Calculated properties

According to LDA, ordered CdSe0.5Te0.5 (P3m1, #156) has a unit-cell volume of 118.9 Å³ and a number of atoms in the cell of 4.